1. amorphous Hf73Lu16Al11 oxynitride with 50% N: r2SCAN+rVV10 (remark: a learned potential made the glass) electronic dielectric constant 5.65, static dielectric constant 25.7
2. La₃YGe₂C in #71: r2SCAN colour CIELAB (L*) 70, colour CIELAB (a*) 1, colour CIELAB (b*) 0.00, colour CIELAB (C*) 1
3. Ni₂PdAl₂ in #127: r2SCAN states at the Fermi level per eV per atom of its element (Ni 3d) 0.43, states at the Fermi level per eV per atom of its element (Pd 4d) 0.22, states at the Fermi level per eV per atom of its element (Al 3p) 0.31
4. LaTiN2 in P4/nmm: r2SCAN volume 14.4 Å³/atom
5. Sc₃IrGaAl₂Ge₂ in #38: r2SCAN nearest neighbours (Ir–Al) 2.55 Å, nearest neighbours (Al–Ge) 2.60 Å, nearest neighbours (Ga–Ge) 2.60 Å, nearest neighbours (Sc–Ir) 2.73 Å
6. VRhPt2 in Amm2: r2SCAN Curie Weiss temperature 187 K
7. AgCuNp₂O₈ in #2: HSE06 computed least direct gap 1.98 eV
8. Ni₅SbP in #123: r2SCAN nearest neighbours (Ni–P) 2.24 Å, nearest neighbours (Ni–Sb) 2.60 Å
9. Y2Hf2O5Se2 in I4/mmm, O vacancy, site 8g at 0 0.5 0.1, in the growth that favours it most: r2SCAN with HSE06 band edges (remark: further charges may be stable) formation energy with Fermi level in mid gap 1.09 eV
10. MnPtPaO₆ in #15, temp. 600 K: r2SCAN median free path (heat carriers) 11 nm, median speed (heat carriers) 2.1 km/s, median lifetime (heat carriers) 5.0 ps
11. Mg5OTe4 in I-4m2: PBEsol lowest optical phonon at the zone centre (negative if imaginary) 24.38 cm⁻¹, mean electronic relative permittivity 5.918, long-wavelength refractive index (mean over directions) 2.433, birefringence (extraordinary less ordinary index) 0.136
12. Cu₄Au₅Al in #123: r2SCAN states at the Fermi level 0.28 per eV per atom
13. ScMgRh₄Ga₂ in #123: r2SCAN interband ε2 (0.5 eV) 28, interband ε2 (0.75 eV) 31, interband ε2 (1 eV) 29, interband ε2 (1.25 eV) 25, interband ε2 (1.5 eV) 22, interband ε2 (2 eV) 21
14. PbZnSeTe, 2D sheet, two monolayers stacked with a 180° twist, selenium over hollow sites: r2SCAN+D3(BJ) computed smallest direct gap 1.433 eV
15. Sr₂AuAl₇ in #99: r2SCAN states at the Fermi level per eV per atom of its element (Sr 4d) 0.27, states at the Fermi level per eV per atom of its element (Au 5d) 0.061, states at the Fermi level per eV per atom of its element (Al 3p) 0.23
16. Ibam SiS2(100) on P63/mmc MoTe2(0001): r2SCAN+rVV10 work of separation 0.147 J/m², shortest distance across 3.75 Å, interface dipole -0.113 eV
17. Ag₇CrF₁₂ in #148: HSE06 computed gap of one spin 3.36 eV
18. LiZnNiF₆ in #102: r2SCAN+U field gradient Vzz (Li) -0.101 ×10²¹ V/m², field gradient's asymmetry (Li) 0.44, quadrupole coupling size (Li) 0.097 MHz, highest NQR line (Li) 0.050 MHz, field gradient Vzz (Zn) -3.51 ×10²¹ V/m², field gradient's asymmetry (Zn) 0.47
19. beta-Ga2O3 in C2/m, C on O's site next to Ge on Ga's site: r2SCAN (remark: the host may rearrange around C_O–Ge_Ga(+7); C_O–Ge_Ga(+7) may not be converged; C_O–Ge_Ga(+5) may not be converged; the host may rearrange around C_O–Ge_Ga(+5)) transition level above valence band (+7/+5) -0.11 eV
20. Ti₂Ni₃Zn in #164: PBEsol volume 12.5 Å³/atom
21. BaFeB in P4/nmm: r2SCAN+rVV10 plasma frequency 1.94 eV, rms Fermi velocity 2.29 ×10⁵ m/s, resistivity times mean free path 32.1 ×10⁻¹⁶ Ω m², lowest plasma frequency 0.62 eV, highest plasma frequency 2.34 eV, resistivity times mean free path along best axis 22.4 ×10⁻¹⁶ Ω m²
22. ZnH4C4O4 in C2: r2SCAN shifted to the HSE06 gap onset of direct absorption at 1 per μm 7.09 eV, computed onset above band gap 0.20 eV, onset of direct absorption at 10 per μm 7.17 eV, direct absorption at 589 nm 0.00 per μm, efficiency of an ideal solar cell 0.5 μm thick by direct absorption 0.0 %
23. CrTiS₄ in #10: r2SCAN+rVV10 exfoliation energy 19.6 meV/Å², exfoliation energy 63 meV/atom, exfoliation energy from a better stacking 22.9 meV/Å², layer states at Fermi level 0.32 per eV per atom, layer work function 6.43 eV
24. K₃NaTh₂O₆ in #15, K-on-Na antisite defect, under the most favorable growth conditions for the defect: r2SCAN with HSE06 band edges formation energy with Fermi level at valence band top (charge 0) 0.24 eV